[HSE06] TlAu3S2 in P-3m1: theoretical least direct gap = 1.76 eV
[r2SCAN] Ga2Hf5N3 in R-3m: density = 12.22 g/cm³, energy above competing phases = 49 meV/atom, cohesive energy = 6.53 eV/atom, states at Fermi level = 0.30 per eV per atom
[PBEsol+DMFT at 600 K with a fixed double counting] C15 HfFe2 in Fd-3m, double counting: fixed, kelvin: 600: magnetic ions' share of the states at the poorer edge of the gap by DMFT, taken as 0 if there is no gap or a wide band sets it = 0.0 %
[r2SCAN] ZnMnN2 (zinc manganese nitride) in I-42d, tetragonal: largest atomic moment = 2.59 μB, magnetisation = 0.78 T, size of the spin polarisation at Fermi level = 97 %, lead of parallel spins over the best other order = 21.8 meV per magnetic atom
[HSE (33% exact exchange) defect energies in mass action] GaP, doped with 10^17.9 cm⁻³ Be, grown at 850 °C with anion share 0.5 and 10^−1.5 bar of hydrogen, annealed at 375 °C: log10 of the holes per cm³ = 17.82, log10 of the compensating charge per cm³ = 13.2, supersaturation = -0.494 eV
[r2SCAN] SrBe2N2 in I4/mcm: electronic permittivity = 4.66, lowest optical vibration = 125 cm⁻¹, highest vibration at Γ, with the longitudinal shift = 1093 cm⁻¹, polar coupling factor 1/ε∞ − 1/ε0 = 0.131
[r2SCAN] Cs2NpO4 (cesium neptunium oxide) in I4/mmm, tetragonal: magnetic moment = 0.00 μB per atom
[HSE06] orthorhombic perovskite LaGaO3: theoretical band gap = 5.42 eV; vs experiment: band gap 4.4 eV (orthorhombic perovskite)
[r2SCAN] Heusler Co2MnSi in Fm-3m, cubic: density = 7.66 g/cm³, energy above competing phases = -122 meV/atom, cohesive energy = 4.83 eV/atom, states at Fermi level = 0.28 per eV per atom
[PBE] CdMgS2 (cadmium magnesium sulfide) in R3m, rhombohedral: theoretical band gap = 1.98 eV
[r2SCAN] TiMnSi (titanium manganese silicide) in P-62m, hexagonal: largest atomic moment = 3.07 μB, magnetisation = 0.67 T, size of the spin polarisation at Fermi level = 29 %
[r2SCAN] ZrS3 (zirconium sulfide) in P2_1/m, monoclinic: density = 3.59 g/cm³, energy above competing phases = -74 meV/atom, cohesive energy = 5.06 eV/atom; vs experiment: density 3.66 g/cm³ (monoclinic, 298 K)
[PET-OMat-S (machine-learned potential)] AlInP2 (aluminum indium phosphide) in P-4m2, tetragonal: mean lattice thermal conductivity at 300 K = 32.41 W/(m K), lattice thermal conductivity across the c axis at 300 K = 36.57 W/(m K), lattice thermal conductivity along the c axis at 300 K = 24.10 W/(m K), mean lattice thermal conductivity at 300 K with a single isotope of each element = 32.50 W/(m K)
[r2SCAN] SmCoGe2 in Cmcm: volume = 18.0 Å³ per atom
[PBEsol on HSE06 bands + spin-orbit coupling] Zn2STe in P-4m2, tetragonal, +3% biaxial strain in the (001) plane: electron mobility at 300 K (mean over directions) = 512.2 cm²/(V s), electron mobility at 300 K (in the strained plane, on average) = 490.8 cm²/(V s), electron mobility at 300 K (normal to the strained plane) = 555.1 cm²/(V s), hole mobility at 300 K (mean over directions) = 120.0 cm²/(V s), hole mobility at 300 K (in the strained plane, on average) = 144.1 cm²/(V s), hole mobility at 300 K (normal to the strained plane) = 71.75 cm²/(V s)
[r2SCAN] B19 MgCd: resistivity at 300 K of a square wire 8 nm wide in r2SCAN = 14.6 μΩ cm
[r2SCAN] Ba3Ge2O7 in C2, monoclinic: density = 5.46 g/cm³, energy above competing phases = 48 meV/atom, cohesive energy = 5.39 eV/atom
[r²SCAN+rVV10] Te3O5F2 in P2_1, monoclinic: formation energy = -1.40 eV per atom
[PBE] TaWNi intermetallic in P4/nmm, tetragonal: magnetic moment = 0.00 μB per atom
[r2SCAN] IrCuSi (iridium copper silicide) in Pnma, orthorhombic: formation energy = -0.39 eV per atom
[HSE06, of the electrons alone, at long wavelengths] β-K2CO3: birefringence = 0.117, refractive index = 1.482; vs experiment: K2CO3 (phase not stated): refractive index 1.531 (anisotropic crystal)
[the RPA on formation and cohesion (on PBEsol's orbitals)] Mg2VN3 (magnesium vanadium nitride) in Cmc2_1, orthorhombic: formation energy by the RPA = -0.96 eV per atom, cohesive energy by the RPA = 4.67 eV per atom
[PBE] zinc-blende GaAs in F-43m, cubic, -2% biaxial strain in the (001) plane: energy relative to the unstrained cell = 6.552 meV/atom, mean in-plane stress, positive in tension = -2.265 GPa
[r2SCAN] Na3VO4 in P-421c (remark: without LO-TO splitting): highest zone-center phonon = 908 cm⁻¹